Compound  Symmetry  Functional  Remark  Result
crystalline Mo3Cu gate electrode on a-ZrO2, with 4.5 O/nm² at the interface  -  r²SCAN with HSE06 band edges  a learned potential made the glass; doubtful  Schottky barrier height for holes 3.609 eV
Y3In2Al2  C2/m  DFT (r2SCAN)  -  product of resistivity and electron mean free path along the least favourable axis 26.2 ×10⁻¹⁶ Ω m²
transjordanite (Ni2P)  -  r²SCANh  -  net magnetization 0.00 μB/atom
EuCO3  Pnma  DFT (r2SCAN)  -  cV(298 K) 0.388 kJ/(kg K)